Simulation summary

crystal & symmetry & case & functional & result \\
\hline
BaNiF4 & Cmc21 & - & r2SCAN+U & average spin moment per Ni atom including induced moments 2 Bohr magnetons \\
Ta$_{3}$N$_{5}$(001) covered by NbB(111) & - & - & r2SCAN+rVV10 & shortest nearest-neighbor distance across the interface 1.51 angstrom; interface dipole potential step ΔV 0.86 eV \\
Pt(100) covered by LaS(100) & - & - & r2SCAN+rVV10 & work of separation per unit area 3.18 J m-2; shortest nearest-neighbor distance across the interface 2.67 angstrom; Φ(LaS) − Φ(Pt) -3.76 eV \\
CaAu$_{2}$Si$_{2}$ & #129 & - & DFT-r2SCAN & absorption cross section per unit volume of a small sphere in water from 400 to 700 nm 21 μm²/μm³; absorption cross section per unit volume of a small sphere in water from 700 to 1350 nm 6.6 μm²/μm³ \\
Li2PbNpSe4 & P2/m & - & DFT-HSE06 & calculated smallest direct gap 1.21 eV \\
FrRbK$_{2}$OBr$_{2}$ & #107 & on the lattice of FrRbK2OI2 & r2SCAN+D3(BJ)-ATM & lowest Γ-point phonon frequency excluding acoustic modes (imaginary reported as negative) 33.30 cm^-1; relative permittivity ε$_{r}$ (electronic contribution, averaged over directions) 2.601; n$_{avg}$ (long-wavelength limit, mean over directions) 1.613 \\
Pd$_{5}$Ag$_{2}$Sb & #139 & - & DFT-r2SCAN & volume 16.1 Å^3/atom \\
MnMoF$_{6}$ & #148 & - & r2SCAN+SOC & magnetic polarization J (spin only) 0.31 T \\